Calculated properties

Within r2SCAN+rVV10, amorphous 40P₂O₅-20Al₂O₃-35Na₂O-5K₂O (mol%) (remark: a learned potential made the glass) is found to have an electronic dielectric constant of 2.28 and a static dielectric constant of 6.36.

amorphous (SiO₂)₀.₆₄₂(B₂O₃)₀.₁₈₅(CaO)₀.₁₂₃(La₂O₃)₀.₀₄₉ was studied in r2SCAN+rVV10 (remark: a learned potential made the glass), where its electronic dielectric constant equals 2.40 and its static dielectric constant equals 5.97.

Within r2SCAN+rVV10, amorphous (Nb₂O₅)₀.₄₂₉(TiO₂)₀.₂₇₁(HfO₂)₀.₁₈₆(ZrO₂)₀.₁₁₄ (remark: a learned potential made the glass) is found to have an electronic dielectric constant of 4.86 and a static dielectric constant of 24.8.

amorphous Si50B45Ti5 oxide was studied in r2SCAN+rVV10 (remark: a learned potential made the glass; the cells have voids), where its electronic dielectric constant equals 2.22 and its static dielectric constant equals 3.88.

Within r2SCAN+rVV10, an amorphous solid of 65.0% TeO2, 15.0% Li2O, 20.0% ZnO by moles (remark: a learned potential made the glass) is found to have an electronic dielectric constant of 3.96 and a static dielectric constant of 17.3.

amorphous Ta89La11 oxide was studied in r2SCAN+rVV10 (remark: a learned potential made the glass), where its electronic dielectric constant equals 4.19 and its static dielectric constant equals 18.9.

Within r2SCAN+rVV10, amorphous (TiO₂)₀.₅(ZrO₂)₀.₃₆(SiO₂)₀.₁₄ (remark: a learned potential made the glass) is found to have an electronic dielectric constant of 4.66 and a static dielectric constant of 21.3.

Within r2SCAN+rVV10, non-crystalline SnO₂-GeO₂-In₂O₃-Ga₂O₃ (molar ratio 39:35.2:13.8:11.9) (remark: a learned potential made the glass) is found to have an electronic dielectric constant of 3.86 and a static dielectric constant of 12.5.

amorphous (SiO₂)₀.₇₈(P₂O₅)₀.₀₉₉(CaO)₀.₁₂₁ was studied in r2SCAN+rVV10 (remark: a learned potential made the glass), where its electronic dielectric constant equals 2.26 and its static dielectric constant equals 5.00.

amorphous (Al₂O₃)₀.₆₅(La₂O₃)₀.₃₅ was studied in r2SCAN+rVV10 (remark: a learned potential made the glass), where its electronic dielectric constant equals 3.41 and its static dielectric constant equals 16.5.

amorphous (TiO₂)₀.₆₁(PbO)₀.₃₉ was studied in r2SCAN+rVV10 (remark: a learned potential made the glass), where its electronic dielectric constant equals 5.20 and its static dielectric constant equals 31.7.

amorphous (Nb₂O₅)₀.₄₀₂(TiO₂)₀.₄₂₅(La₂O₃)₀.₁₇₃ was studied in r2SCAN+rVV10 (remark: a learned potential made the glass), where its electronic dielectric constant equals 4.70 and its static dielectric constant equals 26.6.